With r2SCAN+rVV10, we obtain for tetragonal Ti₂Ir in I4/mcm, no. 140 (with the lattice vectors of Zr₂Ir) an electronic DOS in a window of about ±0.2 eV centered on the Fermi energy of 1.135 states/eV per atom. Calculations on Rb2BeO2 in I4/mmm with PBEsol+D3(BJ) yield a formation energy per atom of -1.76 eV/atom. Calculations on V2MnFe in P4/mmm with DFT-r2SCAN yield a rigidity modulus of 96.0 GPa, a tensile modulus of 223 GPa, a Poisson ratio of 0.16, a D_calc of 6.66 g/cm^3, a bulk modulus of 111 GPa and a universal elastic anisotropy index of 0.00. With DFT-r2SCAN, we obtain for trigonal Ag₄Zn₇Ga in P3̄m1, no. 164 a C11 of 117 GPa, a C12 of 95.1 GPa, a C13 of 65.7 GPa, a C33 of 168 GPa, a C44 of 22.1 GPa and a C14 of -9.5 GPa. With DFT-r2SCAN, we obtain for La2Ir4SnSb3 in P-4m2 a number of electrons in occupied 5p states per Sb atom of 3.3 and an occupied Sb 5p band center relative to the Fermi level of -4.43 eV. With DFT-r2SCAN, we obtain for monoclinic Y₄InSi in P2₁/m, no. 11 an In atomic magnetic moment μ(In) of -0.03 μ_B. With r2SCAN+rVV10 with HSE06 band edges, we obtain for a Se vacancy in rhombohedral CdGaSbSe in R3m, no. 160 an acceptor ionization energy (0/−1) of 0.94 eV, a charge-state transition level (0/−1) under the CBM of 0.02 eV, a charge-state transition level (−1/−2) referenced to the VBM of 0.96 eV and a charge-state transition level (−1/−2) under the CBM of 0.01 eV. Calculations on cubic K₄CaZn₃F₁₂ in Im3̄m, no. 229 with DFT-HSE06 yield a calculated SOC-corrected band gap of 6.85 eV. Calculations on orthorhombic In₃AlP₃Sb in Pmm2, no. 25 (biaxial ε_∥ = +3%, (100) plane) with vdW-DF2 yield a minimum optical phonon frequency ω_min at the Γ point (imaginary modes negative) of 56.40 cm^-1. Calculations on tetragonal Y₂IrPd₃Ge₄ in P4̄m2, no. 115 with DFT-r2SCAN yield an electronic density of states N(E_F) with SO coupling of 0.48 per eV per atom. Calculations on Sc6PtAs2S3 in C2/m with DFT-r2SCAN yield a C44 of 80.6 GPa, a C55 of 41.8 GPa, a C66 of 43.8 GPa, a C15 of 15.3 GPa, a C25 of -9.6 GPa and a C35 of -7.0 GPa. With DFT-r2SCAN, we obtain for tetragonal Fe₁₄CoNi in I4/mmm, no. 139 an electronic DOS in a window of about ±0.4 eV centered on the Fermi energy of 0.517 states/eV per atom, a DOS spin polarization near E_F of -38.26 % and a highest spin magnetic moment among all atomic sites of 2.709 μ_B. With r2SCAN+rVV10, we obtain for a PbTi₃O₇ (001) [P2₁/m]/Si (111) [Fd3̄m] junction a minimum interfacial distance of 1.67 Å. With r2SCAN+rVV10, we obtain for trigonal Ba₃Bi₂ in P3̄m1, no. 164 (evaluated at temperature T = 300 K) a κ_ph ∥ a of 0.90 W/m-K, a κ_lat (b axis) of 0.90 W/m-K and a c-axis lattice thermal conductivity of 0.94 W/m-K. Calculations on an O vacancy in β-potassium carbonate (site (0.17, 0.4, 0.69), multiplicity 8, Wyckoff letter f) with r2SCAN with HSE06 band edges (remark: further charges may be stable) yield a charge-state transition level (+2/+1) referenced to the VBM of 0.99 eV, a charge-state transition level (+2/+1) under the CBM of 4.80 eV, a charge-state transition level (+1/0) referenced to the VBM of 2.28 eV and a donor ionization energy (+1/0) of 3.51 eV. Calculations on orthorhombic Ti₂MnSi₂ in Immm, no. 71 with DFT-r2SCAN yield an average Ti Bader charge of 1.30 e, an average Mn Bader charge of -0.08 e and an average Si Bader charge of -1.26 e. With DFT-r2SCAN, we obtain for triclinic NaZnPOS₃ in P1, no. 1 a hole effective mass m_h* at 17° from [010] of 1.0 m₀, a m_h* at 18° from [11̄0] of 1.5 m₀ and a m_h* (5° from c*) of 22 m₀. With DFT-r2SCAN, we obtain for Ti4MoCo in Cmmm a bulk modulus B of 135 GPa. Calculations on orthorhombic Ca₂MgZnGa₄Al₂ in C222, no. 21 with PET-MAD-S 1.6 (machine-learned potential) yield a speed of sound (shear waves, polycrystal) of 2.973 km/s and a Θ_D (elastic) of 361.3 K. With r2SCAN with HSE06 band edges, we obtain for a F vacancy in tetragonal K₃(SeO₄)F in I4/mcm, no. 140 (remark: further charges may be stable) a number of unpaired electrons (q = +1) of 0.00 and a number of unpaired electrons (q = 0) of 1. With DFT-r2SCAN, we obtain for C15 UOs₂ an average U Bader charge of 1.41 e and an average Os Bader charge of -0.70 e. With DFT-HSE06, we obtain for Cl replacing O in melt-quenched amorphous Ge₃₃.₃₃O₆₆.₆₇ (remark: this method missed its lab check; a learned potential made the glass; only 2 of 6 sites gave a value) a SD of vertical charge transition level from E_VBM across defect sites (q: 0 → +1) of 0.17 eV, a SD of vertical charge transition level from E_VBM across defect sites (q: 0 → -1) of 0.24 eV and a SD of vertical charge transition level from E_VBM across defect sites (q: -1 → 0) of 0.14 eV. With DFT-r2SCAN, we obtain for monoclinic BaEr₂Si₃O₁₀ in P2₁/m, no. 11 an effective electron mass at 10° to the [101] direction of 0.42 m₀, an effective electron mass at 4° to the [101̄] direction of 0.50 m₀ and an electron effective mass along b of 0.51 m₀. With r2SCAN+rVV10 and r2SCAN, we obtain for trigonal AlSiTe₃ in P3̄1m, no. 162 a frequency of the strongest IR mode of 203 cm^-1, an I_IR of the strongest band of 1147 km/mol, a total infrared intensity of 1604 km/mol and a maximum polar-mode LO frequency ω_LO of 375 cm^-1.